Simulation summary

| compound | symmetry | theory | result |
|---|---|---|---|
| BaCaAg$_3$ | Cmcm, no. 63 | r2SCAN | stiffness coefficient c$_{44}$ 17.9 GPa; stiffness coefficient c$_{55}$ 20.0 GPa; stiffness coefficient c$_{66}$ 16.4 GPa |
| KTbMo$_2$O$_8$ | Pbcn, no. 60 | r2SCAN | stiffness coefficient c$_{44}$ 17.7 GPa; stiffness coefficient c$_{55}$ 27.2 GPa; stiffness coefficient c$_{66}$ 12.1 GPa |
| C16H26Cu2N4O12 | P-1 | r2SCAN+rVV10 | stiffness coefficient c$_{44}$ 9.7 GPa; stiffness coefficient c$_{55}$ 28.2 GPa; stiffness coefficient c$_{66}$ 13.0 GPa; stiffness coefficient c$_{14}$ 3.2 GPa; stiffness coefficient c$_{15}$ 14.2 GPa; stiffness coefficient c$_{16}$ -0.1 GPa |
| ZrPdCu$_4$ | F-43m, no. 216 | r2SCAN | stiffness coefficient c$_{11}$ 267 GPa; stiffness coefficient c$_{12}$ 120 GPa; stiffness coefficient c$_{44}$ 66.3 GPa |
| Y3GeSe2 | Immm | r2SCAN | stiffness coefficient c$_{11}$ 140 GPa; stiffness coefficient c$_{12}$ 22.9 GPa; stiffness coefficient c$_{13}$ 62.4 GPa; stiffness coefficient c$_{22}$ 197 GPa; stiffness coefficient c$_{23}$ 24.0 GPa; stiffness coefficient c$_{33}$ 133 GPa |
| Tm$_2$Co$_3$Si$_5$ | C2/c, no. 15 | r2SCAN | stiffness coefficient c$_{11}$ 295 GPa; stiffness coefficient c$_{12}$ 117 GPa; stiffness coefficient c$_{13}$ 73.4 GPa; stiffness coefficient c$_{22}$ 265 GPa; stiffness coefficient c$_{23}$ 98.8 GPa; stiffness coefficient c$_{33}$ 259 GPa |
| Cr6CN3 | P1 | r2SCAN | stiffness coefficient c$_{24}$ -22.8 GPa; stiffness coefficient c$_{25}$ 7.3 GPa; stiffness coefficient c$_{26}$ 8.1 GPa; stiffness coefficient c$_{34}$ -20.5 GPa; stiffness coefficient c$_{35}$ 14.2 GPa; stiffness coefficient c$_{36}$ 5.5 GPa |
| MnCo$_5$ | Cmmm, no. 65 | r2SCAN | stiffness coefficient c$_{44}$ 64.1 GPa; stiffness coefficient c$_{55}$ 150 GPa; stiffness coefficient c$_{66}$ 151 GPa |
| C18H8CuF4N2O4 | P-1 | r2SCAN+rVV10 | stiffness coefficient c$_{45}$ 4.2 GPa; stiffness coefficient c$_{46}$ -1.1 GPa; stiffness coefficient c$_{56}$ -1.0 GPa |
| SrNi(PO$_4$)$_2$ | C2/m, no. 12 | r2SCAN+U | stiffness coefficient c$_{46}$ -14.2 GPa |
| BaCaGaGe | Amm2, no. 38 | r2SCAN | stiffness coefficient c$_{11}$ 83.3 GPa; stiffness coefficient c$_{12}$ 15.4 GPa; stiffness coefficient c$_{13}$ 17.4 GPa; stiffness coefficient c$_{22}$ 69.9 GPa; stiffness coefficient c$_{23}$ 21.1 GPa; stiffness coefficient c$_{33}$ 37.7 GPa |
| ScTaIr2Sb2 (scandium tantalum iridium antimonide) | Pmn2_1, #31 | r2SCAN | stiffness coefficient c$_{44}$ 80.9 GPa; stiffness coefficient c$_{55}$ 79.0 GPa; stiffness coefficient c$_{66}$ 66.3 GPa |
| Y$_2$RuPd | P4/mmm, no. 123 | r2SCAN | stiffness coefficient c$_{11}$ 197 GPa; stiffness coefficient c$_{12}$ 50.1 GPa; stiffness coefficient c$_{13}$ 76.8 GPa; stiffness coefficient c$_{33}$ 161 GPa; stiffness coefficient c$_{44}$ 38.5 GPa; stiffness coefficient c$_{66}$ 39.0 GPa |
| CuAu-ordered copper indium disulfide | - | r2SCAN | stiffness coefficient c$_{11}$ 124 GPa; stiffness coefficient c$_{12}$ 38.3 GPa; stiffness coefficient c$_{13}$ 62.4 GPa; stiffness coefficient c$_{33}$ 94.5 GPa; stiffness coefficient c$_{44}$ 36.7 GPa; stiffness coefficient c$_{66}$ 15.2 GPa |
| Ru$_3$Ga$_2$Al | Cmmm, no. 65 | r2SCAN | stiffness coefficient c$_{44}$ 132 GPa; stiffness coefficient c$_{55}$ 131 GPa; stiffness coefficient c$_{66}$ 83.2 GPa |
| strontium lithium aluminum nitride | P-1, no. 2 | r2SCAN | stiffness coefficient c$_{24}$ 11.4 GPa; stiffness coefficient c$_{25}$ -0.3 GPa; stiffness coefficient c$_{26}$ 2.9 GPa; stiffness coefficient c$_{34}$ 10.4 GPa; stiffness coefficient c$_{35}$ -3.1 GPa; stiffness coefficient c$_{36}$ 3.2 GPa |
| Sr$_2$P$_3$ | P2$_1$/c, no. 14 | r2SCAN+rVV10 | stiffness coefficient c$_{46}$ 0.5 GPa |
| La$_2$Ru | Pnma, no. 62 | r2SCAN | stiffness coefficient c$_{11}$ 67.5 GPa; stiffness coefficient c$_{12}$ 32.2 GPa; stiffness coefficient c$_{13}$ 43.6 GPa; stiffness coefficient c$_{22}$ 64.5 GPa; stiffness coefficient c$_{23}$ 37.6 GPa; stiffness coefficient c$_{33}$ 67.4 GPa |
| Zn$_2$P$_2$S$_7$ | C2, no. 5 | r2SCAN | stiffness coefficient c$_{44}$ 15.9 GPa; stiffness coefficient c$_{55}$ 16.5 GPa; stiffness coefficient c$_{66}$ 27.6 GPa; stiffness coefficient c$_{15}$ -7.1 GPa; stiffness coefficient c$_{25}$ 7.5 GPa; stiffness coefficient c$_{35}$ 16.6 GPa |
| ScIn2F6 | P-1 | r2SCAN | stiffness coefficient c$_{24}$ 2.6 GPa; stiffness coefficient c$_{25}$ -0.5 GPa; stiffness coefficient c$_{26}$ -16.1 GPa; stiffness coefficient c$_{34}$ -3.8 GPa; stiffness coefficient c$_{35}$ 0.4 GPa; stiffness coefficient c$_{36}$ -12.6 GPa |
| lithium metatantalate | R-3c, no. 167 | r2SCAN | stiffness coefficient c$_{11}$ 308 GPa; stiffness coefficient c$_{12}$ 68.1 GPa; stiffness coefficient c$_{13}$ 109 GPa; stiffness coefficient c$_{33}$ 301 GPa; stiffness coefficient c$_{44}$ 125 GPa; stiffness coefficient c$_{14}$ -35.8 GPa |
| C$_{15}$H$_{12}$N$_4$ | P-1, no. 2 | r2SCAN+rVV10 | stiffness coefficient c$_{24}$ -1.2 GPa; stiffness coefficient c$_{25}$ -2.3 GPa; stiffness coefficient c$_{26}$ -3.9 GPa; stiffness coefficient c$_{34}$ 0.7 GPa; stiffness coefficient c$_{35}$ -3.8 GPa; stiffness coefficient c$_{36}$ -1.2 GPa |
| Ta$_3$WMo | C2/m, no. 12 | r2SCAN | stiffness coefficient c$_{46}$ -18.2 GPa |
| BaAu$_2$SnS$_4$ | I222, no. 23 | r2SCAN+rVV10 | stiffness coefficient c$_{44}$ 6.1 GPa; stiffness coefficient c$_{55}$ 13.4 GPa; stiffness coefficient c$_{66}$ 18.2 GPa |
| InSe$_3$ | P1, no. 1 | r2SCAN+rVV10 | stiffness coefficient c$_{24}$ -1.5 GPa; stiffness coefficient c$_{25}$ -0.3 GPa; stiffness coefficient c$_{26}$ -1.1 GPa; stiffness coefficient c$_{34}$ -4.5 GPa; stiffness coefficient c$_{35}$ 2.9 GPa; stiffness coefficient c$_{36}$ 1.4 GPa |
| Sc$_2$AlMoO$_6$ | R3, no. 146 | r2SCAN+U | stiffness coefficient c$_{11}$ 347 GPa; stiffness coefficient c$_{12}$ 171 GPa; stiffness coefficient c$_{13}$ 141 GPa; stiffness coefficient c$_{33}$ 269 GPa; stiffness coefficient c$_{44}$ 103 GPa; stiffness coefficient c$_{14}$ -2.7 GPa |
| C$_6$H$_{11}$NO$_4$ | C2, no. 5 | r2SCAN+rVV10 | stiffness coefficient c$_{11}$ 58.7 GPa; stiffness coefficient c$_{12}$ 15.2 GPa; stiffness coefficient c$_{13}$ 13.9 GPa; stiffness coefficient c$_{22}$ 27.6 GPa; stiffness coefficient c$_{23}$ 7.2 GPa; stiffness coefficient c$_{33}$ 27.6 GPa |
| FeWCl$_5$ | C2/c, no. 15 | r2SCAN+U+rVV10 | stiffness coefficient c$_{46}$ 2.4 GPa |
| double perovskite Sm$_2$CoMnO$_6$ | - | r2SCAN+U | stiffness coefficient c$_{46}$ 1.0 GPa |
| Y$_2$Rh$_5$SnSi$_2$ | P4/mbm, no. 127 | r2SCAN | stiffness coefficient c$_{11}$ 233 GPa; stiffness coefficient c$_{12}$ 112 GPa; stiffness coefficient c$_{13}$ 126 GPa; stiffness coefficient c$_{33}$ 261 GPa; stiffness coefficient c$_{44}$ 67.4 GPa; stiffness coefficient c$_{66}$ 73.1 GPa |
| SrSbO$_3$ | P2$_1$/c, no. 14 | r2SCAN | stiffness coefficient c$_{11}$ 209 GPa; stiffness coefficient c$_{12}$ 116 GPa; stiffness coefficient c$_{13}$ 95.6 GPa; stiffness coefficient c$_{22}$ 208 GPa; stiffness coefficient c$_{23}$ 89.9 GPa; stiffness coefficient c$_{33}$ 228 GPa |
| TiAgIn | Cmcm, no. 63 | r2SCAN | stiffness coefficient c$_{44}$ 40.0 GPa; stiffness coefficient c$_{55}$ 41.7 GPa; stiffness coefficient c$_{66}$ 23.6 GPa |